Calculated properties

When BBe4P [I-4] is calculated with r2SCAN, the net spin moment is 0.00 Bohr magnetons per atom.

We ran v2-sregTM on Cr4SiC2P [P-6m2] (on the lattice of Nb4SiC2P) and found that its net spin moment is 1.24 Bohr magnetons per atom.

We ran HSE06 on Co5Ni2 [C2/m] and found that its net spin moment is 1.60 Bohr magnetons per atom.

When Ba6In5Mg [Cmmm] is calculated with r2SCAN, the net spin moment is 0.00 Bohr magnetons per atom.

We ran r2SCAN on Ca3Ga3Zn2 [Cmcm] and found that its net spin moment is 0.00 Bohr magnetons per atom.

When a (100)-oriented surface of Cl5Fr2MoO [I4mm] (film thickness 7.3 Å) is calculated with HSEsol, the net spin moment is 0.11 Bohr magnetons per atom.

When Gd3In5S12 [P3m1] is calculated with r2SCAN, the net spin moment is 0.00 Bohr magnetons per atom.

We ran r2SCAN on AgCo2Ru2 [I4mm] (lattice fixed to that of Ru2Co2Cu) and found that its net spin moment is 0.76 Bohr magnetons per atom.

When Bi3Cu2O14Sb3 [C2/m] is calculated with r2SCAN+U, the net spin moment is 0.00 Bohr magnetons per atom.

When CoNi5 [P4/mmm] is calculated with r2SCAN, the net spin moment is 0.91 Bohr magnetons per atom.

We ran HSE06 on rhombohedral AgBiSe2 [R-3m] and found that its net spin moment is 0.00 Bohr magnetons per atom.

We ran r2SCAN on EuSiZn [P63/mmc] and found that its net spin moment is 2.34 Bohr magnetons per atom.

We ran r2SCAN on Ca6PSn2 [P-62m] and found that its net spin moment is 0.12 Bohr magnetons per atom.

We ran PBEsol+SOC on Fe3GaZn2 [P4/mmm] (remark: doubtful) and found that its net spin moment is 0.98 Bohr magnetons per atom.

When F11Np2Rb [Ibam] is calculated with r2SCAN+U, the net spin moment is 0.00 Bohr magnetons per atom.

When langasite-type Ba3Fe3NbO14Si2 is calculated with r2SCAN+U (remark: the magnetic order is undecided), the net spin moment is 0.22 Bohr magnetons per atom.

When Be7N6Si [P-3m1] is calculated with r2SCAN, the net spin moment is 0.00 Bohr magnetons per atom.

When ClGaS [R3m] is calculated with r2SCAN+rVV10, the net spin moment is 0.00 Bohr magnetons per atom.

When titanium(III) chloride (TiCl3) [C2/m] is calculated with r2SCAN+U+rVV10, the net spin moment is 0.00 Bohr magnetons per atom.

We ran r2SCAN on Nb2ZnZr2 [R-3m] and found that its net spin moment is 0.00 Bohr magnetons per atom.

We ran r2SCAN+U on CsO18P6VZn [P1] and found that its net spin moment is 0.07 Bohr magnetons per atom.

We ran r2SCAN+rVV10 on layered alpha-lithium metaaluminate and found that its net spin moment is 0.00 Bohr magnetons per atom.

We ran r2SCAN on As4MgSi2Zn [I-4] and found that its net spin moment is 0.00 Bohr magnetons per atom.

When iron(II) aluminate (FeAl2O4) [I41/amd] is calculated with r2SCAN+U, the net spin moment is 0.00 Bohr magnetons per atom.